SevenNet-l3i5 (machine-learned potential) run on intermetallic Pt3Cd3Ga2 (Pmm2) finished: unit cell volume = 150.8 Å³, number of formula units Z = 1
MACE-MPA-0+D3(BJ) (machine-learned potential) run on ZrBr2Cl2 (P2) finished: unit cell volume (Z = 2) = 303.6 Å³
PBEsol run on BaSn2Te3 (barium tin telluride) (C2/c) finished: unit cell volume (Z = 4) = 904.1 Å³
PBE run on CuAlF6 (copper aluminum fluoride) (P2_1/c) finished: unit cell volume (16 atoms) = 188.2 Å³
CHGNet 0.3.0+D3(BJ) (machine-learned potential) run on CO2 (carbon dioxide) (P4_2/mnm) finished: unit cell volume = 94.13 Å³, number of atoms in the cell = 6
r²SCAN+rVV10 run on rhombohedral diantimony triselenide finished: unit cell volume (hexagonal axes, Z = 3) = 407.7 Å³
optPBE-vdW run on HfIrSb (hafnium iridium antimonide) (P-42m) finished: unit cell volume = 263.8 Å³, number of formula units Z = 4
r2SCAN run on NdPS4 (I41/acd) finished: unit cell volume (Z = 16) = 2334 Å³
r²SCAN+rVV10 run on CsReBr4 (cesium rhenium bromide) (C2/c) finished: unit cell volume = 778.6 Å³, number of atoms in the cell = 24
r2SCAN run on YPO4 (yttrium(III) phosphate) (P6_222) finished: unit cell volume = 367.7 Å³, number of formula units Z = 3
MACE-MPA-0 (machine-learned potential) run on MoRu5Si4 (molybdenum ruthenium silicide) (P4/mmm) finished: unit cell volume = 130.5 Å³, number of formula units Z = 1, volume per atom = 13.05 Å³
MACE-MPA-0 (machine-learned potential) run on intermetallic CuZn7 (R-3m) (remark: doubtful) finished: unit cell volume (hexagonal axes, Z = 3) = 343.2 Å³